Within PBEsol+DMFT, orthorhombic Ru2PtAl3 (010) (space group Cmmm) (film 12.6 angstroms in thickness) is found to have a γ of 5.646 mJ/(mol K²).

Within r²SCAN, monoclinic CsAlF4·2H2O (space group C2/c) is found to have a molar heat capacity at constant volume at 50 K of 44 J/(mol K), a molar heat capacity at constant volume at 100 K of 85 J/(mol K), a molar heat capacity at constant volume at 200 K of 145 J/(mol K), a molar heat capacity at constant volume at 298 K of 181 J/(mol K), a molar heat capacity at constant volume at 600 K of 232 J/(mol K) and a molar heat capacity at constant volume at 1000 K of 257 J/(mol K).